DFT results

With HSE06, we obtain for the Y 3d5/2 core level of rock-salt YP (space group Fm-3m) (remark: The crystal has few states at the Fermi level, so the lifted electron may raise that level in the supercell, and the energy with it. In r2SCAN such crystals' lines lay up to 0.8 eV above those with the electron taken out) a XPS binding energy referenced to E_F of 155.46 eV.
Calculations on the Pt 4f XPS peak of D0c Pt3Al (reference: platinum, in space group 225) with r2SCAN yield a XPS binding energy referenced to E_F of 71.50 eV, a core-electron binding energy shift (ΔCEBE) of 0.43 eV, a core-level shift excluding final-state screening of -0.05 eV and a final-state screening contribution to the chemical shift of 0.48 eV.
Calculations on the Sn 3d core level of Ni2SnP (space group Pnma) (reference: white tin, in space group 141) with r2SCAN yield a XPS binding energy referenced to E_F of 485.04 eV, a core-electron binding energy shift (ΔCEBE) of 0.14 eV, a core-level shift excluding final-state screening of -0.02 eV and a final-state screening contribution to the chemical shift of 0.16 eV.
Calculations on the Co 2p XPS peak of orthorhombic MnCoGe (reference: CoTe2, in space group 164) with r2SCAN yield a XPS binding energy referenced to E_F of 778.14 eV, a core-electron binding energy shift (ΔCEBE) of 0.08 eV, a core-level shift excluding final-state screening of 0.20 eV and a final-state screening contribution to the chemical shift of -0.12 eV.